Task: estimate the r2SCAN+rVV10 result for Ba5S6Sr [C2/m, monoclinic] (at 300 K).
Answer: frequency at which the normalised accumulated lattice thermal conductivity for 100 nm crystallites reaches 50% 53 cm^-1 and frequency at which the normalised accumulated lattice thermal conductivity for 100 nm crystallites reaches 90% 112 cm^-1

Task: estimate the r2SCAN+rVV10 result for MnGa2Te3S [P1] (at 600 K).
Answer: frequency at which the normalised accumulated lattice thermal conductivity for 100 nm crystallites reaches 50% 38 cm^-1 and frequency at which the normalised accumulated lattice thermal conductivity for 100 nm crystallites reaches 90% 73 cm^-1

Task: estimate the r²SCAN result for beta-MoO3 [P21/c] (at 600 K).
Answer: frequency at which the normalised accumulated lattice thermal conductivity for 100 nm crystallites reaches 50% 123 cm^-1 and frequency at which the normalised accumulated lattice thermal conductivity for 100 nm crystallites reaches 90% 709 cm^-1

Task: estimate the r²SCAN result for As4BeSi2Zn [I-4, tetragonal] (at 600 K).
Answer: frequency at which the normalised accumulated lattice thermal conductivity for 100 nm crystallites reaches 50% 74 cm^-1 and frequency at which the normalised accumulated lattice thermal conductivity for 100 nm crystallites reaches 90% 156 cm^-1

Task: estimate the r²SCAN result for Ca2CdP2 [Cmc2_1, orthorhombic] (at 300 K).
Answer: frequency at which the normalised accumulated lattice thermal conductivity for 100 nm crystallites reaches 50% 55 cm^-1 and frequency at which the normalised accumulated lattice thermal conductivity for 100 nm crystallites reaches 90% 180 cm^-1

Task: estimate the r²SCAN result for In3O3N [R-3m] (at 600 K).
Answer: frequency at which the normalised accumulated lattice thermal conductivity for 100 nm crystallites reaches 50% 70 cm^-1 and frequency at which the normalised accumulated lattice thermal conductivity for 100 nm crystallites reaches 90% 172 cm^-1

Q: What does r²SCAN give for monoclinic silver(I,III) oxide (at 600 K)?
A: The frequency at which the normalised accumulated lattice thermal conductivity for 100 nm crystallites reaches 50% is 90 cm^-1 and the frequency at which the normalised accumulated lattice thermal conductivity for 100 nm crystallites reaches 90% is 280 cm^-1.

Task: estimate the r²SCAN result for Al9BCaO18Zr [P6_3/m, hexagonal] (at 600 K).
Answer: frequency at which the normalised accumulated lattice thermal conductivity for 100 nm crystallites reaches 50% 113 cm^-1 and frequency at which the normalised accumulated lattice thermal conductivity for 100 nm crystallites reaches 90% 417 cm^-1

Q: What does r²SCAN give for HoKO12P4 [C2/c, monoclinic] (at 300 K)?
A: The frequency at which the normalised accumulated lattice thermal conductivity for 100 nm crystallites reaches 50% is 63 cm^-1 and the frequency at which the normalised accumulated lattice thermal conductivity for 100 nm crystallites reaches 90% is 463 cm^-1.

Task: estimate the r²SCAN result for scandium oxyorthosilicate [I4_1/amd, tetragonal] (at 300 K).
Answer: frequency at which the normalised accumulated lattice thermal conductivity for 100 nm crystallites reaches 50% 142 cm^-1 and frequency at which the normalised accumulated lattice thermal conductivity for 100 nm crystallites reaches 90% 294 cm^-1

Q: What does r2SCAN+rVV10 give for tribarium diantimonide [P-3m1, trigonal] (at 300 K)?
A: The frequency at which the normalised accumulated lattice thermal conductivity for 100 nm crystallites reaches 50% is 38 cm^-1 and the frequency at which the normalised accumulated lattice thermal conductivity for 100 nm crystallites reaches 90% is 93 cm^-1.

Task: estimate the r²SCAN result for Zn7P10 [Fdd2] (at 300 K).
Answer: frequency at which the normalised accumulated lattice thermal conductivity for 100 nm crystallites reaches 50% 38 cm^-1 and frequency at which the normalised accumulated lattice thermal conductivity for 100 nm crystallites reaches 90% 158 cm^-1

Task: estimate the r²SCAN result for BaLa2WO7 [P21/c] (at 600 K).
Answer: frequency at which the normalised accumulated lattice thermal conductivity for 100 nm crystallites reaches 50% 47 cm^-1 and frequency at which the normalised accumulated lattice thermal conductivity for 100 nm crystallites reaches 90% 169 cm^-1

Task: estimate the r²SCAN result for NaCa2IO6 [P21/c] (at 600 K).
Answer: frequency at which the normalised accumulated lattice thermal conductivity for 100 nm crystallites reaches 50% 67 cm^-1 and frequency at which the normalised accumulated lattice thermal conductivity for 100 nm crystallites reaches 90% 267 cm^-1

Task: estimate the r²SCAN result for La2CuSnO6 [P21/m] (at 300 K).
Answer: frequency at which the normalised accumulated lattice thermal conductivity for 100 nm crystallites reaches 50% 54 cm^-1 and frequency at which the normalised accumulated lattice thermal conductivity for 100 nm crystallites reaches 90% 312 cm^-1

Q: What does r2SCAN+rVV10 give for Al2Mg2S2Se3 [P-3m1, trigonal] (at 600 K)?
A: The frequency at which the normalised accumulated lattice thermal conductivity for 100 nm crystallites reaches 50% is 86 cm^-1 and the frequency at which the normalised accumulated lattice thermal conductivity for 100 nm crystallites reaches 90% is 134 cm^-1.

Task: estimate the r²SCAN result for Cr5Se8Zn [F-43m, cubic] (at 600 K).
Answer: frequency at which the normalised accumulated lattice thermal conductivity for 100 nm crystallites reaches 50% 50 cm^-1 and frequency at which the normalised accumulated lattice thermal conductivity for 100 nm crystallites reaches 90% 119 cm^-1

Task: estimate the r²SCAN result for Cu2MgSSe3Si [Cm, monoclinic] (at 600 K).
Answer: frequency at which the normalised accumulated lattice thermal conductivity for 100 nm crystallites reaches 50% 40 cm^-1 and frequency at which the normalised accumulated lattice thermal conductivity for 100 nm crystallites reaches 90% 100 cm^-1

Q: What does r2SCAN+U give for Mg(VO)2(PO4)2 [P21/c] (at 300 K)?
A: The frequency at which the normalised accumulated lattice thermal conductivity for 100 nm crystallites reaches 50% is 91 cm^-1 and the frequency at which the normalised accumulated lattice thermal conductivity for 100 nm crystallites reaches 90% is 281 cm^-1.

Task: estimate the r²SCAN result for Al2CrS4 [I-4, tetragonal] (at 600 K).
Answer: frequency at which the normalised accumulated lattice thermal conductivity for 100 nm crystallites reaches 50% 63 cm^-1 and frequency at which the normalised accumulated lattice thermal conductivity for 100 nm crystallites reaches 90% 160 cm^-1

Q: What does r²SCAN give for B4Mn3 [Immm, orthorhombic] (at 600 K)?
A: The frequency at which the normalised accumulated lattice thermal conductivity for 100 nm crystallites reaches 50% is 151 cm^-1 and the frequency at which the normalised accumulated lattice thermal conductivity for 100 nm crystallites reaches 90% is 247 cm^-1.

Q: What does r²SCAN give for Be2MgP2 [P-3m1, trigonal] (at 600 K)?
A: The frequency at which the normalised accumulated lattice thermal conductivity for 100 nm crystallites reaches 50% is 157 cm^-1 and the frequency at which the normalised accumulated lattice thermal conductivity for 100 nm crystallites reaches 90% is 296 cm^-1.

Q: What does r²SCAN give for Ca2LuO6Ru [P2_1/c, monoclinic] (at 600 K)?
A: The frequency at which the normalised accumulated lattice thermal conductivity for 100 nm crystallites reaches 50% is 68 cm^-1 and the frequency at which the normalised accumulated lattice thermal conductivity for 100 nm crystallites reaches 90% is 231 cm^-1.

Q: What does r²SCAN give for Zn5SeS4 [P3m1] (at 600 K)?
A: The frequency at which the normalised accumulated lattice thermal conductivity for 100 nm crystallites reaches 50% is 61 cm^-1 and the frequency at which the normalised accumulated lattice thermal conductivity for 100 nm crystallites reaches 90% is 129 cm^-1.